Formula & Space group & Case & Theory & Remark & Result \\
\hline
Hf$_2$ON$_2$ & P1, #1 & carbon replacing oxygen (C$_{O}$), 1a site at x = 0.22, y = 0.74, z = 0.21, growth conditions giving the lowest defect formation energy & r²SCAN with HSE06 band edges & further charges may be stable & formation energy with Fermi level at valence band top (charge -2) 6.63 eV \\
YScO$_4$ & Cm, #8 & oxygen monovacancy (V$_{O}$), 2a site at x = 0.33, y = 0, z = 0.1, in equilibrium with the competing phases the host would decompose into & r²SCAN with HSE06 band edges & - & formation energy with Fermi level at valence band top (charge +2) 0.76 eV; formation energy with Fermi level at valence band top (charge 0) 0.44 eV; formation energy with Fermi level at valence band top (charge -1) 3.00 eV; formation energy with Fermi level at valence band top (charge -2) 5.56 eV \\